DFT results

Pd3In2As (space group Cmcm) by r²SCAN -> reflectance (450 nm) 52 %, reflectance (550 nm) 57 %, reflectance (633 nm) 58 %, reflectance (650 nm) 60 %
In6IrSb2 (space group P-62m) by r2SCAN+rVV10 -> reflectance (450 nm) 64 %, reflectance (550 nm) 66 %, reflectance (633 nm) 68 %, reflectance (650 nm) 68 %
YRuGe (space group I4/mmm) by r²SCAN -> reflectance (450 nm) 58 %, reflectance (550 nm) 53 %, reflectance (633 nm) 48 %, reflectance (650 nm) 48 %
GaRuV2 (space group Immm) by r²SCAN -> reflectance (450 nm) 57 %, reflectance (550 nm) 58 %, reflectance (633 nm) 56 %, reflectance (650 nm) 57 %
Zn5Ag6 (space group C2/m) by r²SCAN -> reflectance (450 nm) 73 %, reflectance (550 nm) 76 %, reflectance (633 nm) 78 %, reflectance (650 nm) 78 %
Rh2SnP (space group Pmmn) by r²SCAN -> reflectance (450 nm) 47 %, reflectance (550 nm) 54 %, reflectance (633 nm) 53 %, reflectance (650 nm) 53 %
rocksalt LaTe by r2SCAN+rVV10 -> reflectance (450 nm) 12 %, reflectance (550 nm) 21 %, reflectance (633 nm) 28 %, reflectance (650 nm) 27 %
Ta3GeC2 (space group P63/mmc) by r²SCAN -> reflectance (450 nm) 59 %, reflectance (550 nm) 60 %, reflectance (633 nm) 61 %, reflectance (650 nm) 62 %